DFT (r2SCAN) predicts that LiCu2TaO4 (C2/c) (element: O) has an average O 1s screening shift of 1.35 eV.